tetragonal SrO<sub>2</sub> (I4/mmm, tetragonal), without spin polarization; r²SCAN+rVV10; theoretical band-gap energy 3.41 eV
trigonal Sr<sub>6</sub>Pt<sub>2</sub>Au (P-31m, trigonal); r2SCAN; bulk modulus B 28 GPa
monoclinic LaZnNiFeO<sub>6</sub> (Cm, monoclinic); r²SCAN+U; density 6.48 g/cm³
orthorhombic CsAgSe<sub>4</sub> (P2<sub>1</sub>2<sub>1</sub>2<sub>1</sub>, orthorhombic); r²SCAN with spin–orbit coupling; spin splitting ΔE<sub>VB</sub> 13 meV; spin-orbit-induced spin splitting in the conduction band 3 meV
orthorhombic Ca<sub>3</sub>MgSe<sub>4</sub> (Imm2, orthorhombic); r2SCAN; static k value 9.1
tetragonal K<sub>5</sub>Pr<sub>4</sub>Si<sub>4</sub>O<sub>16</sub>F (I-4, tetragonal); r2SCAN; hole effective mass in the ab plane 23 mₑ; hole effective mass along the c axis 7.2 mₑ
HfCoRhGa (F-43m); r2SCAN; total DOS at the Fermi energy calculated with SOC 0.28 per eV per atom
orthorhombic CaMg<sub>2</sub>Au (Cmcm, orthorhombic), isolated La impurity; r2SCAN (remark: it replaces Ca; with a chemical potential of -0.42 eV for the replaced atom); enthalpy of solution from the pure element -0.53 eV